Compound  Symmetry  Theory  Unit cell volume (Z = 2) [Å³]
NbMo3Al4  I4mm  SevenNet-l3i5 (machine-learned potential)  251.9